{"formula": "antifluorite Li2Te", "case": "+2.4% uniaxial strain along [111]", "xc": "PET-OMAD-S+D3(BJ) (machine-learned potential)", "isotropic average of the lattice thermal conductivity tensor at 300 K [W/(m·K)]": 9.030, "in-plane (⊥ c) lattice thermal conductivity at 300 K [W/(m·K)]": 8.686, "κ_ph ∥ c at 300 K [W/(m·K)]": 9.717, "directionally averaged lattice thermal conductivity at 300 K without isotope scattering [W/(m·K)]": 9.674}